crystal  symmetry  functional  bulk modulus B<sub>0</sub> [GPa]  experimental value
AlAs  -  r²SCAN  76  bulk modulus 77 GPa (zincblende)
cubic AgSbO<sub>3</sub>  Pn-3, #201  r²SCAN  98  -
tetragonal Y<sub>2</sub>RhAg  P4/mmm, #123  r²SCAN  88  -
rhombohedral Ca<sub>3</sub>Pt<sub>7</sub>Si<sub>2</sub>  R-3m, #166  r²SCAN  143  -
Zn2HfTiN4  P2/m  GGA-PBEsol  218  -
hexagonal Ti<sub>5</sub>Si<sub>3</sub>N  P6<sub>3</sub>/mcm, #193  r²SCAN  172  -
3C-SiC  F-43m  vdW-DF-cx  217  bulk modulus 211 GPa (β (3C), 298 K, from elastic constants)
Ta4Nb5In  P4/mmm  r²SCAN  174  -
tetragonal Nb<sub>2</sub>Ir<sub>2</sub>GaSb  I-42d, #122  r²SCAN  191  -
hexagonal Hf<sub>3</sub>Ni<sub>2</sub>RhAl<sub>3</sub>  P-62m, #189  r²SCAN  160  -
Cd4P2IBr  I-42m  r2SCAN+rVV10  41  -
α-Sc  -  revPBE  52  bulk modulus 56.6 GPa (α, close-packed hexagonal, 300 K)
orthorhombic CuMgInTe<sub>3</sub>  C222<sub>1</sub>, #20  r2SCAN+rVV10  47  -
Cs2Se  Pnma  r2SCAN+rVV10  14  -
monoclinic RbAuTeSe<sub>2</sub>  C2/c, #15  GGA-PBEsol  20  -
Sr2GaSnP  #11  r2SCAN+rVV10  37  -
monoclinic ScV<sub>2</sub>O<sub>6</sub>  Cm, #8  r2SCAN+U  139  -
LaPdBi  F-43m  revPBE  65  -
Ti26Ta3Nb3N32  R3m  r²SCAN  301  -
monoclinic YSAt  P2<sub>1</sub>/m, #11  PET-MAD-S 1.6 (machine-learned potential)  15  -
trigonal MgZn<sub>7</sub>S<sub>2</sub>O<sub>6</sub>  P3m1, #156  GGA-PBEsol  117  -
orthorhombic V<sub>5</sub>MoGeSi  Pmm2, #25  r²SCAN  212  -
orthorhombic In<sub>5</sub>NP<sub>4</sub>  Imm2, #44  PET-MAD-S 1.6 (machine-learned potential)  74  -
MgInAlS4  Imma  r2SCAN+rVV10  83  -